DFT results

According to HSE12s, Sn$_3$PdNi$_3$ [Cm] has a unit cell volume (Z = 2) of 228.7 Å³ and a volume per atom of 16.33 Å³.

At the r2SCAN+rVV10 level, cesium graphite [P6/mmm] shows a unit cell volume of 127.2 Å³ and a number of atoms in the cell of 9.

At the r²SCAN level, BeLiSbO$_4$ [Imma] shows a unit cell volume (28 atoms) of 260.7 Å³ and a volume per atom of 9.310 Å³.

According to PET-OMAD-S (machine-learned potential), La3Ag2Al7 [R-3m] has a unit cell volume (hexagonal axes, 36 atoms) of 737.7 Å³.

At the PBE level, alpha-RbAlF4 [P4/mbm] shows a unit cell volume of 174.5 Å³ and a number of atoms in the cell of 12.

At the PBE level, ZnLaCsTe$_3$ [Cmcm] shows a unit cell volume of 973.7 Å³, a number of formula units Z of 4 and a volume per atom of 40.57 Å³.

At the r²SCAN level, Au$_2$LuCsSb$_2$ [P6$_3$/mmc] shows a unit cell volume of 362.3 Å³ and a number of formula units Z of 2.

According to LDA+U, Ba2ErPO6 [Fm-3m] has a unit cell volume of 491.3 Å³ and a number of atoms in the cell of 40.

According to PBEsol, gallium nitride has a unit cell volume (4 atoms) of 46.06 Å³ and a volume per atom of 11.51 Å³.

According to r²SCAN, La7Co2Ag2 [Imm2] has a unit cell volume (22 atoms) of 632.5 Å³.

According to LDA, RuHf [R$\bar{3}$m] has a unit cell volume (hexagonal axes) of 96.43 Å³ and a number of formula units Z of 3.

According to PET-MAD-S 1.6 (machine-learned potential), D023 TiAl3 [I4/mmm] has a unit cell volume (16 atoms) of 249.0 Å³ and a volume per atom of 15.56 Å³.